compound  symmetry  system  theory  remark  cleaving energy [J m-2]
rhombohedral TiGePTe₂  R3m  2D sheet, 3-layer  DFT-LDA  -  0.39
GeTiO3  R-3  sheet, 2 layers  rev-vdW-DF2  -  0.19
orthorhombic ordered InBr₀.₅I₀.₅  Amm2  2D sheet, 3-layer  DFT-LDA  -  0.45
orthorhombic plumbous oxide (PbO)  Pmn2₁  2D sheet, 1 monolayer  MACE-MPA-0+D3(BJ) (machine-learned potential)  doubtful  0.48
monoclinic molybdenum sulfoselenide (MoSeS)  Pm  2D sheet, 1 monolayer  PET-MAD-S 1.6+D3(BJ) (machine-learned potential)  -  0.45
rhombohedral BiSbTe₃  R3m  2D sheet, 1 monolayer  PBE+rVV10L  -  0.32
1T-SnSe2  P-3m1  sheet, 1 layer  PBE+D3(BJ)  -  0.36
3R-molybdenum(IV) selenide  -  2D sheet, 1 monolayer  PET-MAD-S 1.6+D3(BJ) (machine-learned potential)  -  0.44
rhombohedral BiSbSTe₂  R3m  2D sheet, 2-layer  PET-MAD-S 1.6+D3(BJ) (machine-learned potential)  -  0.41
tetradymite-type Sb₂SeTe₂  -  2D sheet, 2-layer  PBE+D3(BJ)  -  0.45
P-copper tungsten sulfide  -  2D sheet, 1 monolayer  PET-OMAD-S+D3(BJ) (machine-learned potential)  -  0.55
trigonal GaIn₂Te₄  P3m1  2D sheet, 1 monolayer  PBE+D3(BJ)  -  0.36
monoclinic ZrHf₂S₆  C2/m  2D sheet, 2-layer  PET-OMat-S+D3(BJ) (machine-learned potential)  -  0.43
monoclinic ordered GaTe₀.₂₅Se₀.₅S₀.₂₅  P2/m  2D sheet, 1 monolayer  PBE+D3(BJ)  -  0.30
monoclinic ordered InSe₀.₇₅S₀.₂₅  Cm  2D sheet, 2-layer  PET-OMAD-S+D3(BJ) (machine-learned potential)  -  0.51
rhombohedral zinc(II) chloride (ZnCl₂)  R-3m  2D sheet, 2-layer  PBE+D3(BJ)  -  0.21
monoclinic SnTiSe₄  P2/m  2D sheet, 1 monolayer  DFT-LDA  -  0.23
monoclinic Sn₂TaS₅Se  Cm  2D sheet, 2-layer  r2SCAN+rVV10  -  0.28
rhombohedral dibismuth tritelluride (Bi₂Te₃)  R-3m  2D sheet, 2-layer  MACE-MPA-0+D3(BJ) (machine-learned potential)  -  0.48
ScVAs2Br2  Pm  sheet, 1 layer  PBE+D3(BJ)  -  0.41
2H-SnS2  P-3m1  sheet, 2 layers  PBE+D3(BJ)  -  0.33
SnPtS2Se2  Pm  sheet, 2 layers  r2SCAN+rVV10  -  0.34
MnSb2F12  P-1  sheet, 1 layer  r2SCAN+rVV10  -  0.28
monoclinic MoW₂S₃Se₃  Cm  2D sheet, 1 monolayer  PBE+D3(BJ)  -  0.53